Computed values

Within PET-MAD, harmonic, on a structure that the potential relaxed and DFT didn't, SrZr2NbN5 (Pnma) is found to have an upper-to-lower edge frequency ratio of the lowest phonon band gap (machine-learning potential, 1 if no gap) of 1.07, an EZP (ML potential) of 65.1 meV per atom and a vibrational entropy at 298 K from a machine-learning potential of 179.1 J/(mol K).
Na6CdSn2 (C2/m) was studied in r2SCAN meta-GGA, where its E_above_hull equals 2 meV per atom, its cohesive energy (E_coh) equals 1.80 eV atom⁻¹, its total DOS at the Fermi energy equals 0.05 per eV per atom, its band-structure Sommerfeld coefficient γ_band equals 0.99 mJ/(mol K²), its density equals 3.09 g/cm3 and its E_form (SOC) equals -0.237 eV atom⁻¹.
Within r2SCAN meta-GGA, RbHfF5 (Cmce) is found to have a Cv(50 K) of 41.3 J/(mol K), a Cv(100 K) of 81.2 J/(mol K), a Cv(200 K) of 128.8 J/(mol K), a Cv(298 K) of 149.1 J/(mol K), a Cv(600 K) of 167.3 J/(mol K) and a Cv(1000 K) of 172.2 J/(mol K).
Within r2SCAN meta-GGA, Cu3Ni3Se8 (R-3m) is found to have an E_above_hull of 26 meV per atom, a cohesive energy (E_coh) of 3.55 eV atom⁻¹, a total DOS at the Fermi energy of 0.55 per eV per atom, a band-structure Sommerfeld coefficient γ_band of 18.2 mJ/(mol K²) and a density of 6.41 g/cm3.
CaPd3Rh4O12 (Im-3) was studied in r2SCAN meta-GGA, where its E_above_hull equals 73 meV per atom, its cohesive energy (E_coh) equals 4.55 eV atom⁻¹, its total DOS at the Fermi energy equals 0.56 per eV per atom, its band-structure Sommerfeld coefficient γ_band equals 26.2 mJ/(mol K²) and its density equals 7.52 g/cm3.
TiCoCu (I4mm) was studied in r2SCAN meta-GGA, where its E_above_hull equals 100 meV per atom, its cohesive energy (E_coh) equals 4.61 eV atom⁻¹, its total DOS at the Fermi energy equals 0.66 per eV per atom, its band-structure Sommerfeld coefficient γ_band equals 4.65 mJ/(mol K²) and its density equals 7.41 g/cm3.
YRh2AlGe (P4/nmm) was studied in PBEsol+DMFT, where its electronic specific heat coefficient Cel/T equals 7.400 mJ/(mol K²).
Within PBEsol+DMFT, W3MoAl2C2 (P3m1) is found to have an electronic specific heat coefficient Cel/T of 10.744 mJ/(mol K²).
YMo2N5 (Pmmn) was studied in PET-MAD, harmonic, on a structure that the potential relaxed and DFT didn't, where its upper-to-lower edge frequency ratio of the lowest phonon band gap (machine-learning potential, 1 if no gap) equals 1.02, its EZP (ML potential) equals 74.2 meV per atom and its vibrational entropy at 298 K from a machine-learning potential equals 148.0 J/(mol K).
Within r2SCAN meta-GGA, Y3NiAl2 (Pnma) is found to have an E_above_hull of 55 meV per atom, a cohesive energy (E_coh) of 4.45 eV atom⁻¹, a total DOS at the Fermi energy of 0.73 per eV per atom, a band-structure Sommerfeld coefficient γ_band of 10.38 mJ/(mol K²) and a density of 4.42 g/cm3.
Nb2W3Al (R-3m) was studied in PBEsol+DMFT, where its electronic specific heat coefficient Cel/T equals 8.058 mJ/(mol K²).
CrCo3As4 (Pm) was studied in r2SCAN meta-GGA, where its E_above_hull equals 55 meV per atom, its cohesive energy (E_coh) equals 3.84 eV atom⁻¹, its total DOS at the Fermi energy equals 0.38 per eV per atom, its band-structure Sommerfeld coefficient γ_band equals 7.28 mJ/(mol K²) and its density equals 7.76 g/cm3.
In experiments on LaAl2 (Fd-3m), the Sommerfeld coefficient is 11.01 mJ/(mol K²) (cubic Laves, specific heat). cubic Laves phase LaAl2 (Fd-3m) was studied in PBEsol with the coupling to phonons, where its Sommerfeld coefficient equals 7.60 mJ/(mol K²).
When TiNi2Al (Fm-3m) is measured, the Sommerfeld coefficient is 13.368 mJ/(mol K²) (Heusler). Within PBEsol+DMFT, beta′-TiNi2Al is found to have an electronic specific heat coefficient Cel/T of 9.900 mJ/(mol K²).
A freestanding sheet of HfTiTe4 (P2/m) (1 layer) was studied in PBEsol+DMFT, where its electronic specific heat coefficient Cel/T equals 6.096 mJ/(mol K²).
La3CoGa (C2/m) was studied in r2SCAN meta-GGA, where its E_above_hull equals 79 meV per atom, its cohesive energy (E_coh) equals 4.12 eV atom⁻¹, its total DOS at the Fermi energy equals 0.72 per eV per atom, its band-structure Sommerfeld coefficient γ_band equals 8.45 mJ/(mol K²) and its density equals 6.70 g/cm3.